When triclinic iron scandium tin oxide (FeSc₂SnO₆) [#1] is calculated with r2SCAN+U, the rms displacement u_rms of Sn along [100] at T = 298 K is 0.059 Å, the √⟨u_b²⟩ of Sn at 298 K is 0.059 Å, the Sn c-axis RMS displacement at 298 K is 0.062 Å, the rms displacement u_rms of O along [100] at T = 298 K is 0.073 Å, the √⟨u_b²⟩ of O at 298 K is 0.073 Å and the O c-axis RMS displacement at 298 K is 0.078 Å.
We ran phonons at Γ and the response to a field (r2SCAN+rVV10) on trigonal potassium sodium tin antimonide (KNaSn₂Sb₂) [#156] (temperature: 300, bands: hse06, carriers: electrons, doping: 19) and found that its DC dielectric constant specified in the AMSET settings is 13.9 and its effective energy of the polar optical phonons is 17 meV.
When hexagonal gallium niobium oxide (GaNbO₂) [#194] is calculated with r2SCAN meta-GGA, the magnetic moment is 0.00 μB per atom.
When tetragonal Ba₃Hf₂O₅S₂ [#139] (calculated at 300 K) is calculated with r2SCAN meta-GGA, the lattice thermal conductivity along the a axis within a single 100 nm grain is 4.5 W/mK, the κ_L along b in a single 100 nm grain is 4.5 W/mK and the lattice thermal conductivity along the c axis within a single 100 nm grain is 1.2 W/mK.
We ran r2SCAN meta-GGA on monoclinic magnesium tantalum palladium antimonide (Mg₂TaPd₃Sb₃) [#9] and found that its nearest-neighbour Ta–Pd distance is 2.61 Å, its nearest-neighbour Pd–Sb distance is 2.68 Å and its nearest-neighbour Mg–Pd distance is 2.73 Å.
When tetragonal Pt-Cu-Al compound Pt₂CuAl [#123] is calculated with r2SCAN meta-GGA, the average volume per atom is 13.8 Å3/atom.
When La on Ba's site in BaSb2O6 [P-31m] is calculated with r2SCAN with HSE06 band edges (remark: further charges may be stable), the unpaired-electron count n_unp at a net charge of +1 is 0.00 and the unpaired-electron count n_unp at a net charge of 0 is 1.
When tetragonal Ti-Mo-Ga compound TiMoGa₆ [#123] is calculated with r2SCAN meta-GGA, the incompressibility is 132 GPa.